Computed values

When Rb3Ce3PaTe8 [R-3m, #166] is calculated with r2SCAN+rVV10, the m_e* in the ab plane is 26 m0.
When CaHfN2 [R-3m, #166] is calculated with r2SCAN meta-GGA, the E_coh with spin-orbit coupling is 6.24 eV atom⁻¹.
When orthorhombic TlF3(010) on rhombohedral KLuS2(10-11) is calculated with r2SCAN+rVV10, the work of separation per unit area is 1.55 J/m² and the minimum distance across the interface d_min is 2.04 Å.
When NbZrN [P4/nmm, #129] (on the lattice of NbMoN) is calculated with vdW-DF3-opt2, the calculated bandgap energy is 0.00 eV.